DFT results

formula & space group & theory & result \\
\hline
Ga$_{2}$ZnCoBa & P4/mmm & r2SCAN & interband contribution to ε$_{2}$ at 3 eV 19; interband contribution to ε$_{2}$ at 5 eV 6.2 \\
V5GeB2 & I4/mcm & r2SCAN & interband contribution to ε$_{2}$ at 3 eV 17; interband contribution to ε$_{2}$ at 5 eV 12 \\
Au$_{8}$Ag$_{2}$Nb & C2/m & r2SCAN & interband contribution to ε$_{2}$ at 0.5 eV 49; interband contribution to ε$_{2}$ at 0.75 eV 42; interband contribution to ε$_{2}$ at 1 eV 44; interband contribution to ε$_{2}$ at 1.25 eV 41; interband contribution to ε$_{2}$ at 1.5 eV 42; interband contribution to ε$_{2}$ at 2 eV 36 \\
ZnPt$_{7}$Sr$_{2}$P$_{3}$ & I$\bar{4}$m2 & r2SCAN & interband contribution to ε$_{2}$ at 0.5 eV 43; interband contribution to ε$_{2}$ at 0.75 eV 38; interband contribution to ε$_{2}$ at 1 eV 47; interband contribution to ε$_{2}$ at 1.25 eV 42; interband contribution to ε$_{2}$ at 1.5 eV 33; interband contribution to ε$_{2}$ at 2 eV 17 \\
Cu$_{2}$SrSi & R$\bar{3}$m & r2SCAN & interband contribution to ε$_{2}$ at 3 eV 7.7; interband contribution to ε$_{2}$ at 5 eV 5.0 \\
SrPtAl9 & P63/mmc & r2SCAN & interband contribution to ε$_{2}$ at 3 eV 20; interband contribution to ε$_{2}$ at 5 eV 4.0 \\
Ir$_{9}$NbZr$_{2}$ & P4/mmm & r2SCAN & interband contribution to ε$_{2}$ at 0.5 eV 43; interband contribution to ε$_{2}$ at 0.75 eV 28; interband contribution to ε$_{2}$ at 1 eV 31; interband contribution to ε$_{2}$ at 1.25 eV 43; interband contribution to ε$_{2}$ at 1.5 eV 25; interband contribution to ε$_{2}$ at 2 eV 22 \\
Ti$_{3}$N$_{2}$ & P$\bar{3}$m1 & r2SCAN & interband contribution to ε$_{2}$ at 0.5 eV 75; interband contribution to ε$_{2}$ at 0.75 eV 45; interband contribution to ε$_{2}$ at 1 eV 32; interband contribution to ε$_{2}$ at 1.25 eV 31; interband contribution to ε$_{2}$ at 1.5 eV 30; interband contribution to ε$_{2}$ at 2 eV 24 \\
Pt$_{4}$ScSr$_{2}$Si$_{3}$ & P$\bar{4}$m2 & r2SCAN & interband contribution to ε$_{2}$ at 3 eV 11; interband contribution to ε$_{2}$ at 5 eV 6.8 \\
CsCl-type CdAg & - & r2SCAN & interband contribution to ε$_{2}$ at 0.5 eV 1.2; interband contribution to ε$_{2}$ at 0.75 eV 0.34; interband contribution to ε$_{2}$ at 1 eV 0.14; interband contribution to ε$_{2}$ at 1.25 eV 0.07; interband contribution to ε$_{2}$ at 1.5 eV 0.08; interband contribution to ε$_{2}$ at 2 eV 9.0 \\
Al$_{3}$RhLa$_{3}$Ge$_{2}$ & P$\bar{6}$2m & r2SCAN & interband contribution to ε$_{2}$ at 3 eV 20; interband contribution to ε$_{2}$ at 5 eV 7.8 \\
ZnRh$_{3}$Mg$_{2}$Y$_{3}$ & Amm2 & r2SCAN & interband contribution to ε$_{2}$ at 0.5 eV 51; interband contribution to ε$_{2}$ at 0.75 eV 46; interband contribution to ε$_{2}$ at 1 eV 43; interband contribution to ε$_{2}$ at 1.25 eV 41; interband contribution to ε$_{2}$ at 1.5 eV 26; interband contribution to ε$_{2}$ at 2 eV 18 \\
Pt$_{3}$La$_{2}$As & Fmmm & r2SCAN & interband contribution to ε$_{2}$ at 0.5 eV 32; interband contribution to ε$_{2}$ at 0.75 eV 38; interband contribution to ε$_{2}$ at 1 eV 38; interband contribution to ε$_{2}$ at 1.25 eV 33; interband contribution to ε$_{2}$ at 1.5 eV 25; interband contribution to ε$_{2}$ at 2 eV 19 \\
Ba2Rh5Sn4 & Fmmm & r2SCAN & interband contribution to ε$_{2}$ at 0.5 eV 70; interband contribution to ε$_{2}$ at 0.75 eV 47; interband contribution to ε$_{2}$ at 1 eV 28; interband contribution to ε$_{2}$ at 1.25 eV 19; interband contribution to ε$_{2}$ at 1.5 eV 15; interband contribution to ε$_{2}$ at 2 eV 13 \\
Pd$_{2}$CoTe$_{6}$ & C2/m & r2SCAN+rVV10 & interband contribution to ε$_{2}$ at 3 eV 11; interband contribution to ε$_{2}$ at 5 eV 4.5 \\
ZnNb$_{4}$ & C2/m & r2SCAN & interband contribution to ε$_{2}$ at 0.5 eV 137; interband contribution to ε$_{2}$ at 0.75 eV 82; interband contribution to ε$_{2}$ at 1 eV 55; interband contribution to ε$_{2}$ at 1.25 eV 41; interband contribution to ε$_{2}$ at 1.5 eV 36; interband contribution to ε$_{2}$ at 2 eV 25 \\
Ga$_{3}$IrNi$_{2}$ & P4/mmm & r2SCAN & interband contribution to ε$_{2}$ at 3 eV 9.9; interband contribution to ε$_{2}$ at 5 eV 8.9 \\
CuRhMn$_{2}$ & Pmm2 & r2SCAN & interband contribution to ε$_{2}$ at 0.5 eV 43; interband contribution to ε$_{2}$ at 0.75 eV 39; interband contribution to ε$_{2}$ at 1 eV 36; interband contribution to ε$_{2}$ at 1.25 eV 32; interband contribution to ε$_{2}$ at 1.5 eV 31; interband contribution to ε$_{2}$ at 2 eV 26 \\
AuNi$_{3}$N & Cmmm & r2SCAN & interband contribution to ε$_{2}$ at 3 eV 12; interband contribution to ε$_{2}$ at 5 eV 8.9 \\
Pt$_{9}$Sr$_{2}$Ba & R$\bar{3}$m & r2SCAN & interband contribution to ε$_{2}$ at 3 eV 11; interband contribution to ε$_{2}$ at 5 eV 5.8 \\
CuRhScSi$_{2}$ & I$\bar{4}$m2 & r2SCAN & interband contribution to ε$_{2}$ at 3 eV 10; interband contribution to ε$_{2}$ at 5 eV 8.6 \\
Pt$_{4}$Pd$_{4}$Co & I4/mmm & r2SCAN & interband contribution to ε$_{2}$ at 0.5 eV 106; interband contribution to ε$_{2}$ at 0.75 eV 64; interband contribution to ε$_{2}$ at 1 eV 50; interband contribution to ε$_{2}$ at 1.25 eV 39; interband contribution to ε$_{2}$ at 1.5 eV 33; interband contribution to ε$_{2}$ at 2 eV 23 \\
Heusler InPt$_{2}$Sc & - & r2SCAN & interband contribution to ε$_{2}$ at 0.5 eV 65; interband contribution to ε$_{2}$ at 0.75 eV 63; interband contribution to ε$_{2}$ at 1 eV 43; interband contribution to ε$_{2}$ at 1.25 eV 15; interband contribution to ε$_{2}$ at 1.5 eV 8.2; interband contribution to ε$_{2}$ at 2 eV 4.5 \\
LuBa$_{2}$O$_{4}$ & I4/mmm & r2SCAN & interband contribution to ε$_{2}$ at 0.5 eV 7.4; interband contribution to ε$_{2}$ at 0.75 eV 3.3; interband contribution to ε$_{2}$ at 1 eV 4.5; interband contribution to ε$_{2}$ at 1.25 eV 2.0; interband contribution to ε$_{2}$ at 1.5 eV 6.2; interband contribution to ε$_{2}$ at 2 eV 0.48 \\